Calculated properties

compound; space group; theory; result
PSn3V12; Pmmm, #47; DFT-r2SCAN; "principal component of the electric field gradient at the phosphorus site -2.37 ×10²¹ V/m²; P quadrupolar asymmetry parameter ηQ 0.35"
Ni9Sc2Ti; P4/mmm, #123; DFT-r2SCAN; "principal component of the electric field gradient at the scandium site 0.07 ×10²¹ V/m²; Sc quadrupolar asymmetry parameter ηQ 0.00; abs(CQ) for Sc 0.354 MHz; frequency of the uppermost Sc NQR line 0.076 MHz; principal component of the electric field gradient at the titanium site -0.32 ×10²¹ V/m²; Ti quadrupolar asymmetry parameter ηQ 0.00"
PdSb4; P21/c, #14; r2SCAN+rVV10; "principal component of the electric field gradient at the palladium site -2.29 ×10²¹ V/m²; Pd quadrupolar asymmetry parameter ηQ 0.33; abs(CQ) for Pd 36.5 MHz; frequency of the uppermost Pd NQR line 10.7 MHz"
CeCrOS2; C2/m, #12; DFT-r2SCAN; "principal component of the electric field gradient at the oxygen site 3.13 ×10²¹ V/m²; O quadrupolar asymmetry parameter ηQ 0.22; abs(CQ) for O 1.94 MHz; frequency of the uppermost O NQR line 0.576 MHz"
Br8Cs2HgPb3; R3m, #160; r2SCAN+rVV10; "principal component of the electric field gradient at the lead site 9.74 ×10²¹ V/m²; Pb quadrupolar asymmetry parameter ηQ 0.54"
CaO24Y15; C2, #5; DFT-r2SCAN; "principal component of the electric field gradient at the calcium site -1.99 ×10²¹ V/m²; Ca quadrupolar asymmetry parameter ηQ 0.73; abs(CQ) for Ca 1.96 MHz; frequency of the uppermost Ca NQR line 0.397 MHz"
InSeSn; P-3m1, #164; r2SCAN+rVV10; "principal component of the electric field gradient at the selenium site -16.2 ×10²¹ V/m²; Se quadrupolar asymmetry parameter ηQ 0.00"
Cr2Se6U; C2/m, #12; r2SCAN+rVV10; "principal component of the electric field gradient at the chromium site 1.26 ×10²¹ V/m²; Cr quadrupolar asymmetry parameter ηQ 0.22; abs(CQ) for Cr 4.58 MHz; frequency of the uppermost Cr NQR line 2.31 MHz"
FeNi4Ru; P-1, #2; DFT-r2SCAN; "principal component of the electric field gradient at the iron site -1.44 ×10²¹ V/m²; Fe quadrupolar asymmetry parameter ηQ 0.67; principal component of the electric field gradient at the ruthenium site -4.29 ×10²¹ V/m²; Ru quadrupolar asymmetry parameter ηQ 0.59; abs(CQ) for Ru 47.7 MHz; frequency of the uppermost Ru NQR line 13.5 MHz"
In7AlSb8; F-43m; r2SCAN+rVV10; principal component of the electric field gradient at the aluminum site 0.00 ×10²¹ V/m²
As4Co6Sr; P-6m2, #187; DFT-r2SCAN; "principal component of the electric field gradient at the strontium site -3.25 ×10²¹ V/m²; Sr quadrupolar asymmetry parameter ηQ 0.06; abs(CQ) for Sr 23.9 MHz; frequency of the uppermost Sr NQR line 3.99 MHz"
AgCl5MgRb2; Cmc21, #36; r2SCAN+rVV10; "principal component of the electric field gradient at the silver site 12.6 ×10²¹ V/m²; Ag quadrupolar asymmetry parameter ηQ 0.70; principal component of the electric field gradient at the magnesium site -1.10 ×10²¹ V/m²; Mg quadrupolar asymmetry parameter ηQ 0.67; abs(CQ) for Mg 5.31 MHz; frequency of the uppermost Mg NQR line 1.48 MHz"
SrMnN2; Cmce; DFT-r2SCAN; "principal component of the electric field gradient at the strontium site -8.90 ×10²¹ V/m²; Sr quadrupolar asymmetry parameter ηQ 0.61; abs(CQ) for Sr 65.6 MHz; frequency of the uppermost Sr NQR line 10.6 MHz; principal component of the electric field gradient at the manganese site -4.56 ×10²¹ V/m²; Mn quadrupolar asymmetry parameter ηQ 0.19"
Ca4SSb2; I4/mmm, #139; r2SCAN+rVV10; "principal component of the electric field gradient at the antimony site -11.6 ×10²¹ V/m²; Sb quadrupolar asymmetry parameter ηQ 0.00; abs(CQ) for Sb 152 MHz; frequency of the uppermost Sb NQR line 45.7 MHz; principal component of the electric field gradient at the sulfur site 4.33 ×10²¹ V/m²; S quadrupolar asymmetry parameter ηQ 0.00"
BaMgPt; Pnma, #62; DFT-r2SCAN; "principal component of the electric field gradient at the barium site 4.73 ×10²¹ V/m²; Ba quadrupolar asymmetry parameter ηQ 0.31; abs(CQ) for Ba 27.0 MHz; frequency of the uppermost Ba NQR line 13.7 MHz; principal component of the electric field gradient at the magnesium site 0.91 ×10²¹ V/m²; Mg quadrupolar asymmetry parameter ηQ 0.14"
AgTa2S4; P-3m1; r2SCAN+rVV10; "principal component of the electric field gradient at the silver site -4.92 ×10²¹ V/m²; Ag quadrupolar asymmetry parameter ηQ 0.00; principal component of the electric field gradient at the tantalum site -5.16 ×10²¹ V/m²; Ta quadrupolar asymmetry parameter ηQ 0.00; abs(CQ) for Ta 396 MHz; frequency of the uppermost Ta NQR line 84.8 MHz"
N2SeSnTi4; P-6m2, #187; DFT-r2SCAN; "principal component of the electric field gradient at the tin site -28.5 ×10²¹ V/m²; Sn quadrupolar asymmetry parameter ηQ 0.00; principal component of the electric field gradient at the nitrogen site -0.28 ×10²¹ V/m²; N quadrupolar asymmetry parameter ηQ 0.00; abs(CQ) for N 0.139 MHz; frequency of the uppermost N NQR line 0.104 MHz"
C4H16ClN8NpO6; C2/c; r2SCAN+rVV10; "principal component of the electric field gradient at the chlorine site 4.91 ×10²¹ V/m²; Cl quadrupolar asymmetry parameter ηQ 0.16; abs(CQ) for Cl 9.69 MHz; frequency of the uppermost Cl NQR line 4.87 MHz"
AsBeLiO4; I-4, #82; DFT-r2SCAN; "principal component of the electric field gradient at the oxygen site 13.1 ×10²¹ V/m²; O quadrupolar asymmetry parameter ηQ 0.26; abs(CQ) for O 8.11 MHz; frequency of the uppermost O NQR line 2.40 MHz"
Ca2LaNSb; P4/mmm, #123; DFT-r2SCAN; "principal component of the electric field gradient at the calcium site -7.94 ×10²¹ V/m²; Ca quadrupolar asymmetry parameter ηQ 0.06; abs(CQ) for Ca 7.83 MHz; frequency of the uppermost Ca NQR line 1.68 MHz; principal component of the electric field gradient at the lanthanum site -31.7 ×10²¹ V/m²; La quadrupolar asymmetry parameter ηQ 0.00"
Tl2ReBr4Cl2; C2/m; r2SCAN+rVV10; "principal component of the electric field gradient at the bromine site 27.8 ×10²¹ V/m²; Br quadrupolar asymmetry parameter ηQ 0.11; abs(CQ) for Br 207 MHz; frequency of the uppermost Br NQR line 104 MHz; principal component of the electric field gradient at the chlorine site 13.2 ×10²¹ V/m²; Cl quadrupolar asymmetry parameter ηQ 0.00"
ThAgPO; P4/nmm; DFT-r2SCAN; "principal component of the electric field gradient at the thorium site 22.0 ×10²¹ V/m²; Th quadrupolar asymmetry parameter ηQ 0.00; abs(CQ) for Th 1654 MHz; frequency of the uppermost Th NQR line 496 MHz; principal component of the electric field gradient at the silver site -0.51 ×10²¹ V/m²; Ag quadrupolar asymmetry parameter ηQ 0.00"
MgNiSn6Sr2; P-3m1, #164; DFT-r2SCAN; "principal component of the electric field gradient at the strontium site -0.13 ×10²¹ V/m²; Sr quadrupolar asymmetry parameter ηQ 0.00; abs(CQ) for Sr 0.940 MHz; frequency of the uppermost Sr NQR line 0.157 MHz; principal component of the electric field gradient at the magnesium site 0.05 ×10²¹ V/m²; Mg quadrupolar asymmetry parameter ηQ 0.00"
In2PdRh2ZnZr3; Amm2, #38; DFT-r2SCAN; "principal component of the electric field gradient at the rhodium site 13.9 ×10²¹ V/m²; Rh quadrupolar asymmetry parameter ηQ 0.36; principal component of the electric field gradient at the palladium site 5.10 ×10²¹ V/m²; Pd quadrupolar asymmetry parameter ηQ 0.44; abs(CQ) for Pd 81.4 MHz; frequency of the uppermost Pd NQR line 23.6 MHz"
Ta14W; P42/mnm, #136; DFT-r2SCAN; "principal component of the electric field gradient at the tungsten site 12.5 ×10²¹ V/m²; W quadrupolar asymmetry parameter ηQ 0.37"
BFrNa2S3; Pmmn, #59; r2SCAN+rVV10; "principal component of the electric field gradient at the boron site 2.38 ×10²¹ V/m²; B quadrupolar asymmetry parameter ηQ 0.08; abs(CQ) for B 2.33 MHz; frequency of the uppermost B NQR line 1.17 MHz"
Mn2Fe7; P-3m1; DFT-r2SCAN; "principal component of the electric field gradient at the manganese site -0.47 ×10²¹ V/m²; Mn quadrupolar asymmetry parameter ηQ 0.00; abs(CQ) for Mn 3.79 MHz; frequency of the uppermost Mn NQR line 1.14 MHz"
MnN3Ra3; P63/m, #176; r2SCAN+rVV10; "principal component of the electric field gradient at the radium site 19.3 ×10²¹ V/m²; Ra quadrupolar asymmetry parameter ηQ 0.31; principal component of the electric field gradient at the manganese site 4.73 ×10²¹ V/m²; Mn quadrupolar asymmetry parameter ηQ 0.00; abs(CQ) for Mn 37.8 MHz; frequency of the uppermost Mn NQR line 11.3 MHz"
Nb8W2Mo; C2/m; DFT-r2SCAN; "principal component of the electric field gradient at the tungsten site -1.26 ×10²¹ V/m²; W quadrupolar asymmetry parameter ηQ 0.16"
AlF7Na2Zn; Imma, #74; DFT-r2SCAN; "principal component of the electric field gradient at the zinc site -2.54 ×10²¹ V/m²; Zn quadrupolar asymmetry parameter ηQ 0.14; abs(CQ) for Zn 7.48 MHz; frequency of the uppermost Zn NQR line 2.24 MHz; principal component of the electric field gradient at the aluminum site 0.58 ×10²¹ V/m²; Al quadrupolar asymmetry parameter ηQ 0.29"
pyrite-type Se2Zn; -; DFT-r2SCAN; "principal component of the electric field gradient at the zinc site 0.56 ×10²¹ V/m²; Zn quadrupolar asymmetry parameter ηQ 0.00; abs(CQ) for Zn 1.65 MHz; frequency of the uppermost Zn NQR line 0.496 MHz; principal component of the electric field gradient at the selenium site 48.7 ×10²¹ V/m²; Se quadrupolar asymmetry parameter ηQ 0.00"
TiPt9Ga2; P4/mmm; DFT-r2SCAN; "principal component of the electric field gradient at the titanium site 0.32 ×10²¹ V/m²; Ti quadrupolar asymmetry parameter ηQ 0.00; abs(CQ) for Ti 1.89 MHz; frequency of the uppermost Ti NQR line 0.405 MHz; principal component of the electric field gradient at the gallium site 0.45 ×10²¹ V/m²; Ga quadrupolar asymmetry parameter ηQ 0.00"